Within r2SCAN+rVV10, monoclinic In₂UBr₄F₂ (space group C2/m) is found to have a magnetic moment on the uranium atom of 1.57 μ_B and a magnetic moment on the fluorine atom of -0.04 μ_B.